Computed values

According to PBEsol, lithium yttrium sulfide (LiYS₂) [R3̄m, rhombohedral] has a volume of the unit cell (hexagonal axes) of 235.2 Å³, a number of formula units Z of 3 and a volume per atom of 19.60 Å³.

According to r²SCAN+rVV10, chlorine trifluoride oxide (ClOF₃) [P2₁2₁2₁, orthorhombic] has a unit-cell volume of 274.4 Å³, a number of formula units Z of 4 and a volume per atom of 13.72 Å³.